{"compound": "ZrTe", "space_group": "P-6m2", "system": "Se substituting for Te, 1 in 18", "method": "r²SCAN", "unit cell dimension a [Å]": 3.793, "c lattice constant [Å]": 3.859, "average bond length at the dopant site (6 nearest neighbors) [Å]": 2.843, "lattice volume change on a per-atom basis [%]": -0.897}
{"compound": "BiAlO3", "space_group": "No. 167", "method": "r²SCAN", "calculated band gap [eV]": 3.0}
{"compound": "Y6Bi5Te", "space_group": "No. 12", "method": "r2SCAN+rVV10", "imaginary part of the interband dielectric function at 3 eV": 12, "imaginary part of the interband dielectric function at 5 eV": 9.0}
{"compound": "BiCoPtO6", "space_group": "No. 163", "method": "r2SCAN+U", "lightness in the CIE L*a*b* color space": 47, "colour parameter a*": 0.00, "CIE b*": -10, "metric chroma C*ab": 10}
{"compound": "AlTaO4", "space_group": "No. 109", "method": "r²SCAN", "conduction-band density-of-states effective mass [m0]": 1.6, "effective DOS Nc (T = 300 K) [cm⁻³]": 5e+19, "E_CB2 − E_CB1 [eV]": 0.57, "effective mass of a hole (m*h) [m0]": 1.8, "DOS effective mass m*_DOS (holes) [m0]": 1.8, "valence band effective density of states Nv at room temperature [cm⁻³]": 6.1e+19}
{"compound": "Ba3In2O6", "space_group": "No. 139", "system": "F_O, 4e Wyckoff site, (x, y, z) = (0, 0, 0.3)", "method": "HSE", "(+/0) defect level above the top of the valence band [eV]": 2.09, "(+/0) defect level below the bottom of the conduction band [eV]": 0.01}
{"compound": "SrAu4Te", "space_group": "No. 216", "method": "r²SCAN", "compression modulus [GPa]": 93}
{"compound": "InAl3P3Sb", "space_group": "No. 160", "method": "GGA-PBEsol", "calculated band gap [eV]": 0.4}